Computed values

At the HSE06 level, the (20$\bar{1}$) surface plane of Sb$_2$Te$_3$ in C2/m, #12 (terminated by Te over Sb, from the bulk band edges) shows a surface ionization potential (IP) of 4.67 eV.
At the r2SCAN level, the (010) surface plane of KCu$_2$AsS$_3$ in P$\bar{1}$, #2 shows a surface ionization potential (IP) of 4.98 eV.